r2SCAN+U predicts that LiFeGe2O6 in C2/c has a 2p orbital population per O atom (occupied states) of 5.1 and an O 2p-band center vs. VBM (occupied states) of -2.65 eV.
DFT (r2SCAN) gives Zr3PdPt2ZnAl2 in Amm2 a 4d orbital population per Zr atom (occupied states) of 3.0, a barycentre of the filled part of the Zr 4d band referenced to the Fermi energy of -2.61 eV, a 4d orbital population per Pd atom (occupied states) of 9.3, a barycentre of the filled part of the Pd 4d band referenced to the Fermi energy of -4.03 eV, a 5d orbital population per Pt atom (occupied states) of 8.9 and a barycentre of the filled part of the Pt 5d band referenced to the Fermi energy of -4.22 eV.
DFT (r2SCAN) predicts that Ag2HgHF6 in Pc has a 2p orbital population per F atom (occupied states) of 5.7 and a F 2p-band center vs. VBM (occupied states) of -3.99 eV.
DFT (r2SCAN) gives Tb2Pd2Pb in P4/mbm a 6p orbital population per Pb atom (occupied states) of 2.8 and a barycentre of the filled part of the Pb 6p band referenced to the Fermi energy of -2.52 eV.
DFT (r2SCAN) predicts that MnAu4In in P4/mmm has a 3d orbital population per Mn atom (occupied states) of 5.4, a barycentre of the filled part of the Mn 3d band referenced to the Fermi energy of -3.48 eV, a 5d orbital population per Au atom (occupied states) of 9.7, a barycentre of the filled part of the Au 5d band referenced to the Fermi energy of -4.78 eV, a 5s orbital population per In atom (occupied states) of 1.3 and a barycentre of the filled part of the In 5s band referenced to the Fermi energy of -6.20 eV.
DFT (r2SCAN) predicts that BiCu7O12 in Im-3 has a 2p orbital population per O atom (occupied states) of 5.0 and an O 2p-band center vs. VBM (occupied states) of -3.25 eV.
DFT (r2SCAN) gives Ca2PdZn2P3 in P63/mmc a 4d orbital population per Pd atom (occupied states) of 9.4, a barycentre of the filled part of the Pd 4d band referenced to the Fermi energy of -3.27 eV, a 3d orbital population per Zn atom (occupied states) of 10, a barycentre of the filled part of the Zn 3d band referenced to the Fermi energy of -7.17 eV, a 3p orbital population per P atom (occupied states) of 4.6 and a barycentre of the filled part of the P 3p band referenced to the Fermi energy of -2.73 eV.
DFT (r2SCAN) predicts that Zr6NiSb2 in P-62m has a 5p orbital population per Sb atom (occupied states) of 3.6 and a barycentre of the filled part of the Sb 5p band referenced to the Fermi energy of -3.59 eV.
DFT (r2SCAN) predicts that Pd2TaGa in P4/mmm has a 4d orbital population per Pd atom (occupied states) of 9.2, a barycentre of the filled part of the Pd 4d band referenced to the Fermi energy of -4.05 eV, a 5d orbital population per Ta atom (occupied states) of 3.9, a barycentre of the filled part of the Ta 5d band referenced to the Fermi energy of -2.44 eV, a 4s orbital population per Ga atom (occupied states) of 1.0 and a barycentre of the filled part of the Ga 4s band referenced to the Fermi energy of -7.74 eV.
r2SCAN+U predicts that Gd5Co2O12 in P1 has a 5d orbital population per Gd atom (occupied states) of 1.2, a Gd 5d-band center vs. VBM (occupied states) of -2.45 eV, a 4f orbital population per Gd atom (occupied states) of 7.1, a Gd 4f-band center vs. VBM (occupied states) of -2.10 eV, a 3d orbital population per Co atom (occupied states) of 6.8 and a Co 3d-band center vs. VBM (occupied states) of -4.13 eV.
r2SCAN+U+rVV10 gives GaCrF3 in P-1 a 4s orbital population per Ga atom (occupied states) of 1.5, a Ga 4s-band center vs. VBM (occupied states) of -3.42 eV, a 4p orbital population per Ga atom (occupied states) of 0.8, a Ga 4p-band center vs. VBM (occupied states) of -4.13 eV, a 3d orbital population per Cr atom (occupied states) of 4.3 and a Cr 3d-band center vs. VBM (occupied states) of -2.09 eV.
r2SCAN+U gives Rb2KPuF6 in C2/m a 5f orbital population per Pu atom (occupied states) of 5.2, a Pu 5f-band center vs. VBM (occupied states) of -0.47 eV, a 2p orbital population per F atom (occupied states) of 5.6 and a F 2p-band center vs. VBM (occupied states) of -5.11 eV.
DFT (r2SCAN) predicts that ZnInGa3 in I4mm has a 3d orbital population per Zn atom (occupied states) of 9.9, a barycentre of the filled part of the Zn 3d band referenced to the Fermi energy of -7.85 eV, a 5s orbital population per In atom (occupied states) of 1.5, a barycentre of the filled part of the In 5s band referenced to the Fermi energy of -4.09 eV, a 5p orbital population per In atom (occupied states) of 1.5 and a barycentre of the filled part of the In 5p band referenced to the Fermi energy of -3.82 eV.
DFT (r2SCAN) predicts that Y6CrGe2S14 in P1 has a 4d orbital population per Y atom (occupied states) of 1.7, a 3d orbital population per Cr atom (occupied states) of 4.8, a Cr 3d-band center vs. VBM (occupied states) of -2.42 eV, a 4s orbital population per Ge atom (occupied states) of 1.2, a Ge 4s-band center vs. VBM (occupied states) of -11.83 eV and a 4p orbital population per Ge atom (occupied states) of 2.2.
r2SCAN+U+rVV10 predicts that K3Ag2MnBr9 in P-3m1 has a 4p orbital population per Br atom (occupied states) of 5.6 and a barycentre of the filled part of the Br 4p band referenced to the Fermi energy of -2.18 eV.
DFT (r2SCAN) gives FeNi4Pt4 in I4/mmm a 3d orbital population per Fe atom (occupied states) of 6.5, a barycentre of the filled part of the Fe 3d band referenced to the Fermi energy of -3.86 eV, a 3d orbital population per Ni atom (occupied states) of 8.7, a barycentre of the filled part of the Ni 3d band referenced to the Fermi energy of -2.12 eV, a 5d orbital population per Pt atom (occupied states) of 9.0 and a barycentre of the filled part of the Pt 5d band referenced to the Fermi energy of -3.65 eV.